cubic Ca3LaP3 (P213) / r2SCAN meta-GGA / electron Fröhlich coupling constant 1.54 / electron-polaron binding energy Eb 55 meV / dimensionless Fröhlich hole–phonon coupling constant 0.858 / binding energy E_pol of a hole polaron 30 meV / m* (hole polaron) 0.55 m₀ / average ħω_LO 35 meV
monoclinic calcium amide (P21/c) / r2SCAN meta-GGA / electron Fröhlich coupling constant 2.44 / electron-polaron binding energy Eb 141 meV / polaron mass for electrons 0.76 m₀ / dimensionless Fröhlich hole–phonon coupling constant 4.92 / binding energy E_pol of a hole polaron 296 meV